α-SnO (P4/nmm), K on Sn's site next to N on O's site by DFT-HSE06 => total magnetization for charge state q = -2 0 μB
Ag$_3$In$_2$(PO$_4$)$_3$ (C2/c, No. 15) by DFT-r2SCAN => mass-specific isochoric heat capacity at 298 K 0.421 kJ/(kg K)
Sr$_2$La$_2$ZnW$_2$O$_{12}$ (R$\bar{3}$m, No. 166) by DFT-r2SCAN => electron band mass 1.85 m₀
HfNb$_6$Mo$_2$, (001)-oriented film, ca. 9 Å thick, in the ordered crystal's own setting, outermost Nb sites occupied by Ti by PBEsol+SOC => WF 3.48 eV